rhombohedral SrGe3Se4 in R3m by B3LYP → unit cell volume (hexagonal axes) 733.2 Å³, number of formula units Z 3
Co5Pt4 in C2/m by r2SCAN → unit cell volume (Z = 2) 236.3 Å³
cubic BaBiO3 in Fm-3m by PBE → unit cell volume 706.5 Å³, number of atoms in the cell 40
trigonal CdZn2Se3 in P31m by r2SCAN → unit cell volume 296.0 Å³, number of atoms in the cell 12, volume per atom 24.67 Å³
tetragonal MgTa2Mn in P4/nmm by r2SCAN → unit cell volume 1382 Å³, number of formula units Z 20
cubic AlN in F-43m by PBEsol → unit cell volume (8 atoms) 84.02 Å³
hexagonal CsMnBr3 in P63/mmc by PBE0 → unit cell volume (Z = 2) 344.7 Å³
monoclinic C2HgN2Se2 in P21/c by r2SCAN+D3(BJ) → unit cell volume 297.4 Å³, number of formula units Z 2
monoclinic La2Ni2Ru in C2/c by r2SCAN → unit cell volume 397.4 Å³, number of formula units Z 4, volume per atom 19.87 Å³
Cs2HgI4 in P21/m by PBE → unit cell volume 757.4 Å³, number of atoms in the cell 14
orthorhombic K3TaNb2O9 in Cmmm by PBEsol → unit cell volume 380.4 Å³, number of atoms in the cell 30
monoclinic K4Eu2SnBi4 in Cm by PBE+U → unit cell volume 1833 Å³, number of formula units Z 4